| crystal | space group | theory | conventional cell volume [Å³] | number of formula units Z | volume per atom [Å³] |
|---|---|---|---|---|---|
| CaZnNCl | P63mc | r²SCAN | 133.2 | 2 | 16.65 |